Calculated properties

* Cd2Mg3ZnTe6 (P1, #1): PBEsol mean distance from Mg to its 4 nearest neighbours 2.783 Å